{"compound": "rhombohedral Ba2 Mn2 O8 Sr1", "space_group": "#166", "method": "HSE", "conventional cell volume (hexagonal axes, Z = 3) [Å³]": 589.6}
{"compound": "orthorhombic Nb1 S4 Sb1", "space_group": "#65", "method": "GGA-PBEsol", "volume of the unit cell [Å³]": 270.1, "number of formula units Z": 2}
{"compound": "GeNiSi", "space_group": "F-43m", "method": "MACE-MPA-0 (machine-learned potential)", "volume of the conventional unit cell (12 atoms) [Å³]": 177.9, "volume per atom [Å³]": 14.83}
{"compound": "hexagonal Hf3 Mo2 Si3", "space_group": "#193", "method": "r²SCAN", "volume of the unit cell [Å³]": 264.0, "number of atoms in the cell": 16}
{"compound": "orthorhombic As2 B1 Ga2 P1", "space_group": "#44", "method": "GGA-PBEsol", "unit cell volume (Z = 2) [Å³]": 220.8}
{"compound": "CsRuRh3GeAs2", "space_group": "Cmmm", "method": "r²SCAN", "conventional cell volume [Å³]": 671.4, "number of atoms in the cell": 32}
{"compound": "VSb2", "space_group": "I4/mcm", "method": "LDA", "unit-cell volume (Z = 4) [Å³]": 230.1}
{"compound": "hexagonal C2 Hf1 Si1", "space_group": "#186", "method": "GGA-PBE", "volume of the conventional unit cell [Å³]": 106.0, "number of atoms in the cell": 8}
{"compound": "hexagonal N1 S1 Y2", "space_group": "#194", "method": "r²SCAN", "conventional cell volume (Z = 2) [Å³]": 142.9, "volume per atom [Å³]": 17.86}
{"compound": "B20 ruthenium monosilicide", "method": "SevenNet-0 (machine-learned potential)", "unit-cell volume (8 atoms) [Å³]": 103.7, "volume per atom [Å³]": 12.96}
{"compound": "rhombohedral C1 Ge1 Ti2", "space_group": "#166", "method": "r²SCAN", "unit cell volume (hexagonal axes, 12 atoms) [Å³]": 161.1}
{"compound": "Rb2MnCl6", "space_group": "Fm-3m", "method": "r2SCAN+U", "conventional cell volume [Å³]": 976.3, "number of formula units Z": 4}
{"compound": "tetragonal C1 N1 Nb1 Ta1", "space_group": "#119", "method": "GGA-PBEsol", "conventional cell volume (Z = 4) [Å³]": 171.7}
{"compound": "RbBiFe2O5", "space_group": "Cmc21", "method": "r2SCAN+rVV10", "cell volume [Å³]": 538.9, "number of formula units Z": 4, "volume per atom [Å³]": 14.97}
{"compound": "Y2Sc2Sn2C", "space_group": "I4/mmm", "method": "r²SCAN", "conventional cell volume [Å³]": 322.7, "number of formula units Z": 2, "volume per atom [Å³]": 23.05}
{"compound": "rhombohedral Mg2 Se1 Te1", "space_group": "#160", "method": "SevenNet-l3i5 (machine-learned potential)", "conventional cell volume (hexagonal axes) [Å³]": 366.8, "number of formula units Z": 3}
{"compound": "orthorhombic cobalt monoboride", "space_group": "#62", "method": "CHGNet 0.3.0 (machine-learned potential)", "unit cell volume (Z = 4) [Å³]": 62.04}
{"compound": "triclinic Ge4 Se1 Te3", "space_group": "#2", "method": "r2SCAN+D4", "unit cell volume [Å³]": 442.2, "number of formula units Z": 2}
{"compound": "monoclinic Al1 K1 Se2", "space_group": "#5", "method": "GGA-PBEsol", "volume of the conventional unit cell (Z = 4) [Å³]": 536.2}
{"compound": "monoclinic Ba2 Cl2 O2 Zn1", "space_group": "#12", "method": "r²SCAN", "unit cell volume [Å³]": 326.2, "number of atoms in the cell": 14}
{"compound": "rhombohedral Hg1 Mg1 O2", "space_group": "#166", "method": "MACE-MPA-0+D3(BJ) (machine-learned potential)", "cell volume V (hexagonal axes) [Å³]": 162.4, "number of atoms in the cell": 12, "volume per atom [Å³]": 13.53}
{"compound": "orthorhombic Al1 Cu1 La5 Rh1", "space_group": "#38", "method": "GGA-PBE", "volume of the conventional unit cell (16 atoms) [Å³]": 448.2}
{"compound": "rhombohedral Cr1 S8 Ti4", "space_group": "#166", "method": "r²SCAN", "cell volume (hexagonal axes) [Å³]": 724.2, "number of atoms in the cell": 39}
{"compound": "tetragonal Fe2 Pd1 Ti3", "space_group": "#123", "method": "MACE-MPA-0 (machine-learned potential)", "unit cell volume (Z = 1) [Å³]": 83.15}
{"compound": "rhombohedral Al3 As1 Bi3 In1", "space_group": "#160", "method": "rev-vdW-DF2", "unit-cell volume (hexagonal axes) [Å³]": 773.6, "number of formula units Z": 3}
{"compound": "orthorhombic C2 Ti1 W1", "space_group": "#25", "method": "PET-MAD-S 1.6 (machine-learned potential)", "volume of the conventional unit cell [Å³]": 42.15, "number of atoms in the cell": 4}
{"compound": "orthorhombic Ru5 Ti1", "space_group": "#38", "method": "HSE12s", "volume of the unit cell [Å³]": 161.6, "number of atoms in the cell": 12}
{"compound": "monoclinic Au1 Cu3 O4", "space_group": "#10", "method": "r²SCAN", "volume of the conventional unit cell (16 atoms) [Å³]": 188.5, "volume per atom [Å³]": 11.78}
{"compound": "triclinic Cl8 H2 K1 Re1", "space_group": "#2", "method": "r2SCAN+rVV10", "volume of the conventional unit cell [Å³]": 272.5, "number of atoms in the cell": 12}
{"compound": "cubic perovskite silver tantalate", "method": "r²SCAN", "unit cell volume [Å³]": 62.00, "number of formula units Z": 1}
{"compound": "hcp indium", "method": "r²SCAN", "unit-cell volume [Å³]": 53.08, "number of atoms in the cell": 2, "volume per atom [Å³]": 26.54}
{"compound": "Ta3W3C5", "space_group": "Cm", "method": "r²SCAN", "unit cell volume (Z = 2) [Å³]": 249.7}